{"formula": "amorphous As36Ge5Se59", "xc": "r2SCAN+rVV10", "remark": "a learned potential made the glass; this method failed its lab check; its conductivities tend to be low", "Allen-Feldman thermal conductivity at 100 K [W/m-K]": 0.128, "Allen-Feldman thermal conductivity at 150 K [W/m-K]": 0.137, "Allen-Feldman thermal conductivity at 200 K [W/m-K]": 0.141, "Allen-Feldman thermal conductivity at 250 K [W/m-K]": 0.143, "Allen-Feldman thermal conductivity at 400 K [W/m-K]": 0.145, "Allen-Feldman thermal conductivity at 500 K [W/m-K]": 0.146}